Calculated properties

compound  space group  system  method  remark  result
Hf3Au  Pm-3n, #223  -  DFT-r2SCAN  without LO-TO splitting  highest optical phonon frequency at Γ 210 cm⁻¹
CsK2Mn(PO4)2  C2/m  -  r²SCAN+U  -  splitting between the top valence band and the next same-spin band 0.01 eV
AlNbO4  I41md  -  DFT-r2SCAN  -  crystallographic density D_x 4.93 g/cm^3; decomposition energy ΔE_d (compound minus competing phases) 58 meV/atom; cohesive energy E_c 6.60 eV atom⁻¹
Pr4SbTe3  I4/mmm, #139  -  DFT-r2SCAN  -  mean atomic volume 33.2 Å³ per atom
zinc-blende ZnSe  F-43m  N on Se's site next to a vacancy of Se  DFT-HSE06  -  E_bind (isolated defects minus complex) for N_Se′ + V_Se•• ⇌ (N_Se–V_Se)• 0.87 eV; E_bind (isolated defects minus complex) for N_Se′ + V_Se× ⇌ (N_Se–V_Se)′ 0.30 eV
Fe6Pd12Au  R-3, #148  -  DFT-r2SCAN  -  magnetic moment 1.23 μB/atom
V3Mo2Ru  P4/mmm, #123  (110) face, 6.4 Å thick film  DFT-r2SCAN  -  theoretical E_gap 0.00 eV
C8H11ClCoN3O5P  C2/m, #12  -  r²SCAN+rVV10  -  E_form -0.56 eV atom⁻¹
Pd5InSn  P4/mmm  -  DFT-r2SCAN  -  ω_p 5.27 eV; root-mean-square Fermi velocity 8.49 ×10⁵ m/s; ρλ 15.7 ×10⁻¹⁶ Ω m²; min. plasma freq. 5.07 eV; ω_p,max 5.64 eV; electrical resistivity times electron mean free path (ρ·λ) for transport along the best axis 13.9 ×10⁻¹⁶ Ω m²
YPtAg2  I4/mmm, #139  -  DFT-r2SCAN  -  Y 4d PDOS per atom integrated over occupied states 2.2; centroid of the occupied Y 4d PDOS (E_F = 0) -3.21 eV; Pt 5d PDOS per atom integrated over occupied states 9.1; centroid of the occupied Pt 5d PDOS (E_F = 0) -3.32 eV; Ag 4d PDOS per atom integrated over occupied states 9.8; centroid of the occupied Ag 4d PDOS (E_F = 0) -5.28 eV
LaAuZn2  Cmcm  -  DFT-r2SCAN  -  colour parameter L* 82; a* value -5; CIELAB yellow-blue coordinate b* 4; CIELAB chroma C* 7
Tl3Mg2ZnF9  P-3m1  -  DFT-r2SCAN  -  Tl 6s PDOS per atom integrated over occupied states 1.9; band center ε_6s − E_VBM of occupied Tl states -1.88 eV; Tl 6p PDOS per atom integrated over occupied states 0.5; band center ε_6p − E_VBM of occupied Tl states -3.64 eV; Zn 3d PDOS per atom integrated over occupied states 10; band center ε_3d − E_VBM of occupied Zn states -4.13 eV
Ba8Ca3  C2/m, #12  -  DFT-r2SCAN  -  modulus of rigidity 5.8 GPa; Young's modulus 14.4 GPa; Poisson's ratio σ 0.25; crystallographic density D_x 3.10 g/cm^3; incompressibility K 9.4 GPa; universal anisotropy index A^U 2.9
LaNiIrSn2  P4/nmm, #129  -  DFT-HSE06  -  theoretical E_gap 0.00 eV
In3N2P  P3m1, #156  under uniaxial strain of +1% in the [11-20] direction  SevenNet-0 (machine-learned potential)  -  minimum optical phonon frequency ω_min at the Γ point (imaginary modes negative) 18.38 cm⁻¹
W(110)/tungsten carbide-type TaN(10−10) stack  -  -  r²SCAN+rVV10  -  reversible work per unit area to separate the interface into two free surfaces 3.62 J/m²; min(W_sep, 2γ_metal) 3.62 J/m²; contact angle θ 94 deg; interlayer distance at the interface 1.82 angstrom
MnNiGa2  P4/mmm, #123  -  DFT-r2SCAN  -  colour parameter L* 75; a* value -1; CIELAB yellow-blue coordinate b* 4; CIELAB chroma C* 5
SrHf(AsO4)2  P-3, #147  -  DFT-r2SCAN  -  absolute value of eQV_zz/h at the hafnium nucleus 1029 MHz; highest NQR transition frequency for Hf 221 MHz; V_zz at the As nucleus -9.32 ×10²¹ V/m²; As-site field-gradient asymmetry parameter 0.00; absolute value of eQV_zz/h at the arsenic nucleus 70.1 MHz; highest NQR transition frequency for As 35.0 MHz
Sr3Te2S  I4/mmm, #139  -  r²SCAN+rVV10  -  effective mass of holes in the a–b plane 0.44 m_e; m_h* along c 1.8 m_e
Hf3Mo3As2P  P-62m, #189  -  DFT-r2SCAN  -  Hf 5d PDOS per atom integrated over occupied states 3.1; centroid of the occupied Hf 5d PDOS (E_F = 0) -2.79 eV; Mo 4d PDOS per atom integrated over occupied states 5.5; centroid of the occupied Mo 4d PDOS (E_F = 0) -2.18 eV; As 4s PDOS per atom integrated over occupied states 1.4; centroid of the occupied As 4s PDOS (E_F = 0) -12.32 eV
Li2CeTeO6  R-3, #148  -  DFT-r2SCAN  -  V_zz at the Te nucleus 0.55 ×10²¹ V/m²; Te-site field-gradient asymmetry parameter 0.00; V_zz at the O nucleus 10.6 ×10²¹ V/m²; O-site field-gradient asymmetry parameter 0.12; absolute value of eQV_zz/h at the oxygen nucleus 6.57 MHz; highest NQR transition frequency for O 1.97 MHz
Ca5Lu4Ge10  Cmmm, #65  (010) face  DFT-r2SCAN  -  specific surface energy 0.52 J/m²
VTeSe4  C2/m, #12  -  r²SCAN+rVV10  -  magnitude of the V spin magnetic moment with spin-orbit coupling 1.53 μB; magnitude of the Se spin magnetic moment with spin-orbit coupling 0.12 μB; total spin moment (SOC included) 1.12 μB per formula unit
beta-AgVO3  Cm  -  r²SCAN with HSE06 band edges  -  n-type doping limit below the CBM 0.78 eV
NiAgCu2  P2/m, #10  ε_biax = -1% in the (100) plane  DFT-HSE06  -  N(E) within ~0.2 eV of E_F 0.286 states/eV per atom; average band velocity magnitude at E_F 9.051 10⁵ m/s
GaAl3As4  P-43m, #215  point defect O_As, optimal growth conditions for forming the defect  r²SCAN with HSE06 band edges  -  charge-state +1 formation energy (E_F at the VB maximum) 1.66 eV; charge-state 0 formation energy (E_F at the VB maximum) 2.93 eV; charge-state -1 formation energy (E_F at the VB maximum) 4.21 eV
barium bromate (Ba(BrO3)2)  Fdd2, #43  -  DFT-r2SCAN  -  electron DOS effective mass 3.9 m_e; effective density of states in the conduction band at room temperature 1.9e+20 cm⁻³; E_CB2 − E_CB1 0.00 eV; hole effective mass 8.1 m_e; hole DOS effective mass 11 m_e; valence-band effective DOS at room temperature 8.7e+20 cm⁻³
Ta8Hg  I4/mmm, #139  under uniaxial strain of +0.8% in the [110] direction  DFT-r2SCAN  -  N(E) within ~0.2 eV of E_F 0.763 states/eV per atom; energy relative to the unstrained structure 0.754 meV/atom; tension-positive uniaxial stress 1.602 GPa
zinc pyroarsenate (Zn2As2O7)  C2/c, #15  point defect V_As, 8f (0.1, 0.0, 0.31)  DFT-HSE06  -  (1-/2-) level relative to the valence band maximum 3.02 eV; (1-/2-) level's depth below the conduction band minimum 1.17 eV
Ba2PdAu  P4/mmm, #123  -  DFT-r2SCAN  -  resistivity × MFP, worst axis 18.5 ×10⁻¹⁶ Ω m²
Ag2GaBO4  I-4, #82  T = 300 K  DFT-r2SCAN  -  lattice thermal conductivity κ_L 1.4 W/(m·K); isotope-pure lattice thermal conductivity (LTC) 1.4 W/(m·K); phonon thermal conductivity for a grain size of 100 nm 1.3 W/(m·K); lattice thermal diffusivity 0.54 mm²/s; isochoric heat capacity per unit volume 2.68 MJ/(m³ K); specific-heat-weighted anharmonic phonon linewidth in percent of frequency 5.0
K2BaNpS4  P2/m, #10  -  r²SCAN+rVV10 shifted to the HSE06 gap  -  theoretical absorption edge offset above E_g 0.36 eV; direct-transition absorption onset at α = 10 × 10⁴ cm⁻¹ 3.20 eV; α at 589 nm (direct transitions only) 0.00 per μm; η_max of an ideal 0.5 μm thick solar cell (direct transitions only) 8.2 %